Calculated properties

1. MnCuAuZn (F-43m): r2SCAN meta-GGA bulk modulus 126 GPa